When ZnAl2S4 in Fd-3m is calculated with LDA, the unit-cell volume (56 atoms) is 979.4 Å³ and the volume per atom is 17.49 Å³.
We ran r2SCAN on YSc₃InN₅ in Imm2, orthorhombic and found that its unit-cell volume is 247.4 Å³ and its number of atoms in the cell is 20.
We ran PET-OMat-S (machine-learned potential) on ZrMoMgC in P6₃mc, hexagonal and found that its unit-cell volume (8 atoms) is 131.5 Å³.
When HfZr2B4Cl2 in P-3m1 is calculated with optB86b-vdW, the unit-cell volume (Z = 1) is 121.5 Å³.
We ran MACE-MPA-0 (machine-learned potential) on ZnFe₂O₄ (zinc ferrite) in I4₁/amd, tetragonal (remark: doubtful) and found that its unit-cell volume is 318.0 Å³, its number of formula units Z is 4 and its volume per atom is 11.36 Å³.
We ran r2SCAN on MgBe3SeTe3 in Amm2 and found that its unit-cell volume is 384.4 Å³ and its number of atoms in the cell is 16.
We ran PET-OMat-S (machine-learned potential) on SrRu2SiGe in I4mm and found that its unit-cell volume is 191.0 Å³ and its number of formula units Z is 2.
When Nb₃CoNi₂Si₃ in P3m1, trigonal is calculated with PBEsol, the unit-cell volume is 132.9 Å³, the number of atoms in the cell is 9 and the volume per atom is 14.77 Å³.
When TiIr₄Ge₃ in I4/mmm, tetragonal is calculated with PET-OMat-S (machine-learned potential), the unit-cell volume (16 atoms) is 239.6 Å³.
When Na₂O (sodium oxide) in Pn-3m, cubic is calculated with RPBE, the unit-cell volume (Z = 2) is 135.0 Å³.
When NbAs₂ (niobium diarsenide) in P6₄22, hexagonal is calculated with PET-OMat-S (machine-learned potential), the unit-cell volume (Z = 3) is 154.1 Å³ and the volume per atom is 17.13 Å³.
When Ta3SbSe6 in P6322 is calculated with r2SCAN, the unit-cell volume (20 atoms) is 459.8 Å³ and the volume per atom is 22.99 Å³.
We ran r2SCAN+rVV10 on delta-yttrium sulfide and found that its unit-cell volume is 709.2 Å³ and its number of formula units Z is 6.
We ran MS0 on A15 Nb3Pt in Pm-3n and found that its unit-cell volume is 136.0 Å³ and its number of formula units Z is 2.
When C₂HCl₅ in P2₁/c, monoclinic is calculated with r2SCAN+rVV10, the unit-cell volume (32 atoms) is 641.6 Å³.
When KNaF₂ in R-3m, rhombohedral is calculated with r2SCAN, the unit-cell volume (hexagonal axes) is 274.5 Å³ and the number of formula units Z is 3.
We ran PET-OMat-S+D3(BJ) (machine-learned potential) on Li2InGaS3Se in P1 and found that its unit-cell volume is 172.7 Å³ and its number of atoms in the cell is 8.
When Rb₄(N₃)₃I in I4/mmm, tetragonal is calculated with r2SCAN+rVV10, the unit-cell volume is 612.6 Å³ and the number of formula units Z is 2.
We ran r2SCAN on Ti4PTe5 in C2/m and found that its unit-cell volume is 474.6 Å³ and its number of atoms in the cell is 20.
We ran r2SCAN on MnCoP₈ in C2/c, monoclinic and found that its unit-cell volume (Z = 4) is 586.8 Å³ and its volume per atom is 14.67 Å³.
When In2TiTe3 in P21/m is calculated with rev-vdW-DF2, the unit-cell volume (12 atoms) is 352.9 Å³.
When Pt2InTe3 in P-3m1 is calculated with r2SCAN+rVV10, the unit-cell volume is 297.6 Å³, the number of atoms in the cell is 12 and the volume per atom is 24.80 Å³.
When Ru2Rh in Cmcm is calculated with PBE, the unit-cell volume is 166.0 Å³ and the number of formula units Z is 4.
When NiPt₂Cu₃ in Pmmm, orthorhombic is calculated with HSE12s (remark: doubtful), the unit-cell volume is 79.86 Å³ and the number of atoms in the cell is 6.
We ran Tersoff (force field) on 14H-silicon carbide and found that its unit-cell volume (28 atoms) is 282.3 Å³.
We ran r2SCAN on BaSbTe₃ in P2₁/m, monoclinic and found that its unit-cell volume (Z = 2) is 369.8 Å³.
When LaRhPt in Imma is calculated with r2SCAN, the unit-cell volume (12 atoms) is 231.2 Å³.
We ran PET-MAD-S 1.6 (machine-learned potential) on CdHgS₂ in P3m1, trigonal and found that its unit-cell volume is 103.1 Å³ and its number of atoms in the cell is 4.
We ran PBE+D4 on HgH₂ (mercury dihydride) in P4₂/mnm, tetragonal and found that its unit-cell volume is 94.18 Å³, its number of atoms in the cell is 6 and its volume per atom is 15.70 Å³.
When Cu2ZnSiTe4 in Fmm2 is calculated with SevenNet-l3i5 (machine-learned potential), the unit-cell volume is 869.0 Å³ and the number of atoms in the cell is 32.
When La₄Hf₂O in I4/mmm, tetragonal is calculated with MACE-MPA-0 (machine-learned potential), the unit-cell volume is 405.2 Å³ and the number of formula units Z is 2.
When C₂₆H₂₄Cl₂CoN₄O₈ in P-1, triclinic is calculated with r2SCAN+rVV10, the unit-cell volume is 664.3 Å³ and the number of formula units Z is 1.